Q: What does PBEsol give for Hg2Mg2SeTe3 [Pm, no. 6]?
A: The unit cell volume is 257.9 Å³, the number of formula units Z is 1 and the volume per atom is 32.24 Å³.